rhombohedral perovskite LAO, Si<sub>Al</sub>–Si<sub>Al</sub>
functional: HSE06
binding energy (positive if they attract) (Si_Al(+1) + Si_Al(+1) → Si_Al–Si_Al(+2)): -0.23 eV

cubic indium phosphide (space group F-43m, #216), Be<sub>In</sub>–Vac<sub>In</sub>
functional: HSE06
remark: Be_In–v_In(0) can rearrange into a lower defect; the host may rearrange around Be_In–v_In(0); Be_In–v_In can rearrange into a lower defect; v_In(0) can rearrange into a lower defect; the host may rearrange around v_In(0); v_In can rearrange into a lower defect
binding energy (positive if they attract) (Fermi level at the valence band's top): 2.03 eV
binding energy (positive if they attract) (between neutral defects): 2.03 eV

alpha-calcium fluoride, Vac<sub>F</sub>–H<sub>i</sub>
functional: HSE06
binding energy (positive if they attract) (Fermi level at the host's own trapped hole's level): -0.24 eV
binding energy (positive if they attract) (Fermi level at mid-gap): -0.24 eV

alpha-quartz germania (space group P3<sub>1</sub>21, #152), Vac<sub>Ge</sub>–H<sub>i</sub>
functional: HSE06
remark: v_Ge–H_i can rearrange into a lower defect; v_Ge can rearrange into a lower defect
binding energy (positive if they attract) (v_Ge(-1) + H_i(+1) → v_Ge–H_i(0)): 2.94 eV
binding energy (positive if they attract) (v_Ge(-2) + H_i(+1) → v_Ge–H_i(-1)): 3.25 eV

IGZO (space group P2/m, #10), N<sub>O</sub>–H<sub>i</sub>, long-range-ordered alloy
functional: HSE06
remark: N_O–H_i(+5) may not be converged; N_O(+5) may not be converged
binding energy (positive if they attract) (Fermi level at the valence band's top): -1.66 eV

ZnTe (space group F-43m), Cl on Te's site next to a vacancy of Te
functional: HSE06
remark: Cl_Te–v_Te(0) can rearrange into a lower defect; the host may rearrange around Cl_Te–v_Te(0); v_Te can rearrange into a lower defect
binding energy (positive if they attract) (between neutral defects): 1.04 eV

monoclinic ZrO2 (space group P21/c), C on O's site next to Y on Zr's site
functional: PBE0
binding energy (positive if they attract) (C_O(+3) + Y_Zr(-1) → C_O–Y_Zr(+2)): 0.86 eV
binding energy (positive if they attract) (C_O(+1) + Y_Zr(-1) → C_O–Y_Zr(0)): 0.47 eV
binding energy (positive if they attract) (C_O(0) + Y_Zr(-1) → C_O–Y_Zr(-1)): 0.15 eV
binding energy (positive if they attract) (C_O(-2) + Y_Zr(-1) → C_O–Y_Zr(-3)): -0.78 eV

monoclinic HfO2 (space group P21/c), F on O's site next to Sn on Hf's site
functional: HSE06
binding energy (positive if they attract) (Fermi level at the host's own trapped hole's level): 0.04 eV
binding energy (positive if they attract) (Fermi level at mid-gap): 0.09 eV
binding energy (positive if they attract) (Fermi level at the conduction band's bottom): 0.68 eV
binding energy (positive if they attract) (between neutral defects): 1.24 eV

hafnium silicate (space group I4<sub>1</sub>/amd, #141), Ti<sub>Hf</sub>–Y<sub>Hf</sub>
functional: HSE06
binding energy (positive if they attract) (Fermi level at the valence band's top): 0.52 eV
binding energy (positive if they attract) (Fermi level at mid-gap): 0.02 eV
binding energy (positive if they attract) (Fermi level at the conduction band's bottom): -0.65 eV
binding energy (positive if they attract) (between neutral defects): 0.20 eV

cubic yttria, Ge<sub>Y</sub>–N<sub>O</sub>
functional: HSE06
remark: Ge_Y–N_O(+5) may not be converged
binding energy (positive if they attract) (Ge_Y(+1) + N_O(+4) → Ge_Y–N_O(+5)): 0.20 eV

rock-salt magnesium oxide, Na<sub>Mg</sub>–Ti<sub>Mg</sub>
functional: HSE06
binding energy (positive if they attract) (Na_Mg(-1) + Ti_Mg(+2) → Na_Mg–Ti_Mg(+1)): 0.95 eV
binding energy (positive if they attract) (Na_Mg(-1) + Ti_Mg(+1) → Na_Mg–Ti_Mg(0)): 0.52 eV
binding energy (positive if they attract) (Na_Mg(-1) + Ti_Mg(0) → Na_Mg–Ti_Mg(-1)): 0.09 eV

beta-silicon nitride, Mg<sub>Si</sub>–O<sub>i</sub>
functional: HSE06
remark: Mg_Si–O_i can rearrange into a lower defect; the host may rearrange around O_i(-2)
binding energy (positive if they attract) (Fermi level at mid-gap): -0.14 eV

4H-SiC (space group P63mc), Ge on Si's site next to a vacancy of C
functional: r2SCAN
binding energy (positive if they attract) (Ge_Si(0) + v_C(+2) → Ge_Si–v_C(+2)): 0.49 eV
binding energy (positive if they attract) (Ge_Si(0) + v_C(+1) → Ge_Si–v_C(+1)): 0.52 eV
binding energy (positive if they attract) (Ge_Si(0) + v_C(0) → Ge_Si–v_C(0)): 0.57 eV
binding energy (positive if they attract) (Ge_Si(0) + v_C(-1) → Ge_Si–v_C(-1)): 0.61 eV
binding energy (positive if they attract) (Ge_Si(0) + v_C(-2) → Ge_Si–v_C(-2)): 0.64 eV

θ-aluminum oxide, Ga<sub>Al</sub>–Ga<sub>Al</sub>
functional: HSE06
remark: some electrons of Ga_Al–Ga_Al(-2) may be the host's own; the host may rearrange around Ga_Al–Ga_Al(-2)
binding energy (positive if they attract) (Fermi level at the conduction band's bottom): 0.10 eV

zinc-blende cadmium telluride (space group F-43m, #216), Cl<sub>Te</sub>–P<sub>Te</sub>
functional: HSE06
binding energy (positive if they attract) (Fermi level at mid-gap): 0.39 eV
binding energy (positive if they attract) (Fermi level at the conduction band's bottom): 0.39 eV
binding energy (positive if they attract) (between neutral defects): 1.90 eV

HZO (space group Pc, #7), Vac<sub>O</sub>–Vac<sub>Zr</sub>, long-range-ordered alloy
functional: HSE06
remark: the host may rearrange around v_O–v_Zr(+2); a lower state of v_O–v_Zr(+2) may be missing; v_Zr(0) can rearrange into a lower defect; the host may rearrange around v_Zr(0); v_Zr can rearrange into a lower defect
binding energy (positive if they attract) (v_O(+2) + v_Zr(0) → v_O–v_Zr(+2)): 1.44 eV

zinc-blende ZnS, Cl<sub>S</sub>–Vac<sub>Zn</sub>
functional: r2SCAN
remark: the host may rearrange around Cl_S–v_Zn(+1)
binding energy (positive if they attract) (Cl_S(+1) + v_Zn(0) → Cl_S–v_Zn(+1)): 0.82 eV

wurtzite aluminum nitride (space group P6<sub>3</sub>mc, #186), Si<sub>Al</sub>–N<sub>i</sub>
functional: HSE06
remark: the host may rearrange around Si_Al–N_i(-2)
binding energy (positive if they attract) (Si_Al(+1) + N_i(-3) → Si_Al–N_i(-2)): 2.01 eV

c-silicon, C<sub>Si</sub>–Vac<sub>Si</sub>
functional: HSE06
remark: the host may rearrange around v_Si(-2)
binding energy (positive if they attract) (Fermi level at the conduction band's bottom): 0.46 eV

bixbyite In2O3 (space group Ia-3), C on O's site next to Mo on In's site
functional: r2SCAN
remark: C_O–Mo_In(+6) has rearranged away from the named sites; C_O–Mo_In(+6) may not be converged; the host may rearrange around C_O–Mo_In(+6); the host may rearrange around C_O(+4); a level of C_O–Mo_In may be missing
binding energy (positive if they attract) (C_O(+4) + Mo_In(+2) → C_O–Mo_In(+6)): -2.61 eV

low quartz (silica), Mg<sub>Si</sub>–Vac<sub>O</sub>
functional: r2SCAN
remark: the host may rearrange around Mg_Si–v_O(+2); a lower state of Mg_Si–v_O(+2) may be missing; Mg_Si–v_O(+2) may not be converged; the host may rearrange around Mg_Si(0)
binding energy (positive if they attract) (Mg_Si(0) + v_O(+2) → Mg_Si–v_O(+2)): 2.50 eV

beta-Ga2O3 (space group C2/m), C on O's site next to S on O's site
functional: PBE0
remark: C_O–S_O(+4) may not be converged; the host may rearrange around C_O–S_O(+4)
binding energy (positive if they attract) (C_O(+4) + S_O(0) → C_O–S_O(+4)): -0.76 eV

cubic boron arsenide (space group F-43m, #216), C<sub>As</sub>–Vac<sub>B</sub>
functional: HSE06
binding energy (positive if they attract) (C_As(-1) + v_B(0) + h⁺ → C_As–v_B(0)): 1.00 eV
binding energy (positive if they attract) (C_As(-1) + v_B(0) → C_As–v_B(-1)): 0.41 eV
binding energy (positive if they attract) (C_As(-1) + v_B(-1) → C_As–v_B(-2)): 0.05 eV
binding energy (positive if they attract) (C_As(-1) + v_B(-2) → C_As–v_B(-3)): -0.37 eV

α-gallium nitride, C<sub>N</sub>–F<sub>N</sub>
functional: HSE06
remark: the host may rearrange around C_N(+3)
binding energy (positive if they attract) (Fermi level at the valence band's top): -0.03 eV

zinc-blende SiGe, Sb<sub>Si</sub>–H<sub>i</sub>, long-range-ordered alloy
functional: HSE06
remark: Sb_Si–H_i can rearrange into a lower defect
binding energy (positive if they attract) (Sb_Si(+1) + H_i(+1) → Sb_Si–H_i(+2)): -0.41 eV

B4 zinc oxide, Ga<sub>Zn</sub>–Ga<sub>Zn</sub>
functional: HSE06
binding energy (positive if they attract) (Fermi level at the valence band's top): -0.56 eV
binding energy (positive if they attract) (Fermi level at mid-gap): -0.56 eV
binding energy (positive if they attract) (Fermi level at the conduction band's bottom): -0.56 eV
binding energy (positive if they attract) (between neutral defects): -0.56 eV

diamond-cubic Ge (space group Fd-3m), S on Ge's site next to interstitial O
functional: HSE06
binding energy (positive if they attract) (S_Ge(+2) + O_i(0) → S_Ge–O_i(+2)): 0.42 eV
binding energy (positive if they attract) (S_Ge(+1) + O_i(0) → S_Ge–O_i(+1)): 0.44 eV
binding energy (positive if they attract) (S_Ge(0) + O_i(0) → S_Ge–O_i(0)): 0.46 eV

hexagonal lanthana (space group P-3m1, #164), Hf<sub>La</sub>–N<sub>O</sub>
functional: HSE06
binding energy (positive if they attract) (Hf_La(+1) + N_O(-1) → Hf_La–N_O(0)): 0.41 eV